Simulation summary

formula, symmetry, functional, result
Ag2S, Fm-3m, PBEsol+D3(BJ), conventional cell volume 220.5 Å³; number of formula units Z 4; volume per atom 18.38 Å³
ScMnSi, Pnma, PET-OMat-S (machine-learned potential), unit cell volume (Z = 4) 188.3 Å³
Ga2Al2N3As, Pm, PET-OMat-S (machine-learned potential), unit cell volume (Z = 1) 109.8 Å³
RbTh2P3, P-3m1, HSEsol, cell volume (6 atoms) 173.0 Å³
Ti2Ru3P2, R3m, r2SCAN, volume of the conventional unit cell (hexagonal axes) 296.5 Å³; number of formula units Z 3
Ag2CaBr4, C2/m, PET-OMAD-S (machine-learned potential), volume of the conventional unit cell (Z = 2) 403.6 Å³
Ba9Sc2Si6O24, R-3, r2SCAN, cell volume (hexagonal axes) 1859 Å³; number of atoms in the cell 123
ZrTiInN, P-3m1, HSE06, conventional cell volume (Z = 2) 126.2 Å³
CdZn2Se3, P3m1, r2SCAN+D3(BJ), unit cell volume (Z = 1) 144.9 Å³
fluorite-type NiSi2, -, HISS, conventional cell volume (12 atoms) 152.7 Å³
OsO2, Pa-3, PBEsol, cell volume V (Z = 4) 114.9 Å³
BaBe4Si3, P4/mmm, r2SCAN, unit-cell volume 133.6 Å³; number of formula units Z 1; volume per atom 16.70 Å³
NaYGa2Br6, P2_1/c, r2SCAN, unit cell volume (20 atoms) 618.4 Å³
Ta3Te2, I4/mmm, r2SCAN+D3(BJ), unit cell volume 222.3 Å³; number of atoms in the cell 10; volume per atom 22.23 Å³
Cs3MnS4, P-6, r2SCAN+rVV10, cell volume V 554.2 Å³; number of formula units Z 2; volume per atom 34.64 Å³
Co4GeSi3, R3, LDA, unit cell volume (hexagonal axes) 256.3 Å³; number of formula units Z 3
TiAg, P-3m1, EAM (force field), unit cell volume 70.65 Å³; number of atoms in the cell 4
LiSr2AlSi2, Ibam, r2SCAN, unit-cell volume 572.9 Å³; number of formula units Z 4
MgHg2Se2Te, Imm2, LDA, unit cell volume (Z = 2) 352.8 Å³
Heusler Rh2CuSn, Fm-3m, r2SCAN, cell volume V (Z = 4) 233.0 Å³
FePtRhGe, F-43m, LDA, cell volume V 215.1 Å³; number of atoms in the cell 16
K2BaHgSb2, Pmc2_1, r2SCAN+rVV10, unit cell volume 421.0 Å³; number of atoms in the cell 12
Ba4SSe3, Pmmm, r2SCAN, volume of the conventional unit cell 286.6 Å³; number of formula units Z 1
PtCu2In, I-4m2, r2SCAN+SOC, conventional cell volume 116.9 Å³; number of atoms in the cell 8